Calculated properties

We ran DFT-r2SCAN on the iron interstitial complexed with aluminum on a lattice site in diamond cubic Si (#227) and found that its ε(0/+) − E$_v$ is -0.04 eV.
When ZrVS$_4$ (#164) is calculated with r²SCAN+D3(BJ)-ATM, the calculated energy gap is 0.00 eV.
We ran DFT-r2SCAN on Ti$_4$C$_2$BiAs (#187) and found that its color coordinate L* is 74, its CIELAB a* is 4, its yellowness (b*) is 4 and its CIELAB chroma C* is 6.
When Sr$_5$B$_4$TeO$_{14}$ (#128) is calculated with DFT-r2SCAN, the wavenumber of the most intense infrared band is 1383 cm⁻¹, the I$_{IR}$ of the strongest band is 5053 km/mol, the combined IR intensity of all vibrational modes is 17321 km/mol and the highest longitudinal-optic (LO) polar mode frequency is 1481 cm⁻¹.
When NiPdPtAl (#119) is calculated with DFT-r2SCAN, the V$_{zz}$ at the Pd nucleus is -2.50 ×10²¹ V/m².
We ran r²SCAN+rVV10 on Sr2RhPd3Bi4 (P-4m2) and found that its rhodium 4d occupation number per atom is 8.6, its occupied Rh 4d band center relative to the Fermi level is -2.01 eV, its palladium 4d occupation number per atom is 9.4, its occupied Pd 4d band center relative to the Fermi level is -3.15 eV, its bismuth 6s occupation number per atom is 1.8 and its occupied Bi 6s band center relative to the Fermi level is -11.34 eV.
When Ca$_2$ZnSn (#11) is calculated with DFT-r2SCAN, the Re(ε) at 633 nm is -4.1 and the optical dielectric constant (imaginary part, 633 nm) is 21.
We ran r²SCAN+rVV10 on Ir(001)/BaO-terminated BaSnO$_3$(001) (remark: the interface didn't stay intact; this method failed a lab check: a work of adhesion's change between two substrates) and found that its interfacial work of separation is 1.00 J m-2, its metal–substrate work of adhesion W$_a$ (not exceeding 2σ_metal) is 1.00 J m-2 and its Young–Dupré contact angle is 136 deg.
We ran DFT-r2SCAN on Mg$_4$PdAg$_3$ (#123) and found that its D(E$_F$) is 0.28 per eV per atom.
When an isolated sheet of V$_2$MnBr$_6$ (#12) (2 layers) is calculated with rVV10 (remark: not the ground state), the calculated energy gap is 0.33 eV.
We ran r²SCAN+U on Na$_2$MnSiO$_4$ (#7) (at 300 K) and found that its frequency at which the normalised accumulated lattice thermal conductivity for 100 nm crystallites reaches 50% is 67 cm⁻¹ and its frequency at which the normalised accumulated lattice thermal conductivity for 100 nm crystallites reaches 90% is 159 cm⁻¹.
We ran DFT-r2SCAN on the NdNi₂Si₂(001) surface (No. 139) (terminated by half a layer of Nd over Si) and found that its Nd surface-atom displacement along the outward normal, referenced to the slab center is -0.25 Å.
We ran DFT-PBEsol on TiNbCu$_4$Al$_2$ (#25) and found that its lowest ω$_{opt}$(Γ) (< 0 if imaginary) is 113.5 cm⁻¹, its electron-phonon coupling parameter is 0.342 and its electronic mean free path at T = 300 K is 3.655 nm.
When a Zn$_{24}$Se$_6$S$_{17}$(101) slab (#119) is calculated with DFT-r2SCAN (remark: may be polar), the γ$_{surf}$ is 0.50 J m-2.
We ran DFT-r2SCAN on Y2Ni2Au (Cmmm) and found that its Re(ε) at 633 nm is -4.8 and its optical dielectric constant (imaginary part, 633 nm) is 18.
When Ge6Se5Te (C2/m) (-1% biaxial strain in the (010) plane) is calculated with DFT-r2SCAN, the cell length a is 13.16 Å, the b-axis length is 4.048 Å, the unit-cell edge length c is 11.44 Å, the mass density is 5.748 g/cm³, the mean nearest-neighbour (NN) spacing is 2.669 Å and the distance from germanium to the closest atom in its first coordination shell is 2.583 Å.
When Ga$_2$TeS$_4$ (#87) is calculated with r²SCAN+rVV10, the E$_f$ is -0.57 eV atom⁻¹.
We ran DFT-r2SCAN on Pr$_3$Rh$_2$Sn$_2$ (#57) and found that its E$_f$ is -0.86 eV atom⁻¹.
We ran DFT-r2SCAN on AuGaO$_2$ (#194) and found that its mass density is 10.31 g/cm³, its formation energy ΔE$_{cp}$ relative to the most competing phases is 3 meV atom⁻¹ and its atomization energy per atom is 4.32 eV atom⁻¹.
We ran r²SCAN+rVV10 on Mg$_3$BiSb (#2) and found that its elastic shear modulus is 12.3 GPa, its Young's modulus is 32.9 GPa, its Poisson's ratio ν is 0.34, its mass density is 4.44 g/cm³, its incompressibility K is 32.4 GPa and its universal anisotropy index A^U is 5.1.
When ZnSiTeO6 (P-31c) is calculated with DFT-r2SCAN, the rms vibrational amplitude of zinc along a single axis at T = 0 K is 0.044 Å, the rms vibrational amplitude of silicon along a single axis at T = 0 K is 0.040 Å, the rms vibrational amplitude of tellurium along a single axis at T = 0 K is 0.028 Å and the rms vibrational amplitude of oxygen along a single axis at T = 0 K is 0.050 Å.
We ran DFT-r2SCAN on YZrCu$_4$Si$_4$ (#123) and found that its 450 nm reflectance is 50 %, its 550 nm reflectance is 54 %, its 633 nm reflectance is 55 % and its 650 nm reflectance is 55 %.
We ran DFT-r2SCAN on a ThPt$_2$Ge$_2$(001) slab (#129) (outermost layer Th, subsurface Ge) and found that its work function φ is 2.44 eV.
We ran HSE06 with spin–orbit coupling on the ZnO–CdZnO (12.5% Cd) heterointerface grown on GaN(10$\bar{1}$0) (remark: this method failed a lab check: barrier for holes) and found that its hole barrier from ZnO into Cd$_{0.125}$Zn$_{0.875}$O is -0.0555 eV.